With PBEsol, we obtain for ordered In₀.₅Ga₀.₃₇₅Al₀.₁₂₅N (P3m1) (-1% (112̄0) biaxial strain) a volume of 13 Å³/atom.